First-principles data

* TiSn2SiO6 in No. 160: HSE06 magnetic moment 0.00 μB per formula unit
* Ba2MoN2 in No. 148: r2SCAN+rVV10 magnetic moment 0.00 μB per formula unit
* Cu3Ni2S12 in No. 10: r2SCAN+rVV10 (remark: the magnetic order is undecided) magnetic moment 2.26 μB per formula unit
* TlTaS3 in No. 62: r2SCAN+rVV10 magnetic moment 0.00 μB per formula unit
* Cu2MnS3 in No. 43: r2SCAN magnetic moment 3.0 μB per formula unit
* ZrCuSiAs-type LaZnAsO: r2SCAN magnetic moment 0.00 μB per formula unit
* Ce2Fe2O5S2 in No. 139: r2SCAN magnetic moment 0.00 μB per formula unit
* Ta2SbO6F3 in No. 5: r2SCAN magnetic moment 0.00 μB per formula unit
* CsCu4As2 in R-3m: r2SCAN magnetic moment 0.00 μB per formula unit
* cubic CaVO3 in No. 221: WC (remark: doubtful) magnetic moment 0.00 μB per formula unit
* monoclinic KClO3: HSE06+D3 magnetic moment 0.00 μB per formula unit
* CsMn2F6 in Fd-3m: PBE+U magnetic moment 9.0 μB per formula unit
* Mn5Sb(PO4)6 in No. 1: r2SCAN+U magnetic moment 6.00 μB per formula unit
* VW3C4 in No. 186: PBEsol magnetic moment 0.00 μB per formula unit
* Ca4Mg7N8 in No. 156: r2SCAN magnetic moment 0.00 μB per formula unit
* Nb22Se5S6 in No. 12: r2SCAN magnetic moment 0.00 μB per formula unit
* Y3SnC in Pm-3m: optB86b-vdW magnetic moment 0.00 μB per formula unit
* Sc8PtIn23 in No. 123: r2SCAN magnetic moment 0.00 μB per formula unit
* Fe3Co9Al4 in No. 221: r2SCAN magnetic moment 20.97 μB per formula unit
* B19 TiPd in Pmma: r2SCANh (remark: in its own antiferromagnetic order) magnetic moment 0.00 μB per formula unit
* BaCu2 in No. 63: r2SCAN magnetic moment 0.00 μB per formula unit
* PtTcCl6 in No. 2: r2SCAN+rVV10 magnetic moment 0.00 μB per formula unit
* Nb3Au in No. 223: LAK magnetic moment 1.23 μB per formula unit
* CoNi4Cu in No. 123: r2SCAN magnetic moment 4.42 μB per formula unit
* BaLuCuCoO5 in No. 99: PBEsol magnetic moment 0.17 μB per formula unit
* Ca2PtH4 in No. 139: r2SCAN magnetic moment 0.00 μB per formula unit
* K2ZnSi2O6 in No. 20: r2SCAN magnetic moment 0.00 μB per formula unit
* Na5O2Cl in I4/mcm: r2SCAN+rVV10 magnetic moment 0.00 μB per formula unit
* CsTaO2F2 in No. 123: r2SCAN+rVV10 magnetic moment 0.00 μB per formula unit
* TaV5Sn2 in No. 115: r2SCAN magnetic moment 0.00 μB per formula unit
* Sc5B4N3 in No. 164: r2SCAN magnetic moment 0.00 μB per formula unit
* Y2Zr2N3 in R-3m: r2SCAN (remark: the magnetic order is undecided) magnetic moment 1.00 μB per formula unit